Calculated properties

compound  space group  method  remark  cell volume (Z = 1) [Å³]
FePd  Pm-3m  DFT (PBE)  not the ground state  28.39